Calculated properties

compound	symmetry	method	phonon energy below which half of the resistivity at 77 K lies [meV]
Rh2Ca	Fd-3m, #227	DFT-r2SCAN	10
Ni2SrSi	Pmmn, #59	DFT-r2SCAN	17
Al6Fe	Cmcm, #63	DFT-r2SCAN	16
Zn2Mg3Sr2	C2/m, #12	DFT-r2SCAN	10
Au3TiTe4	P-43m	DFT-r2SCAN	5.2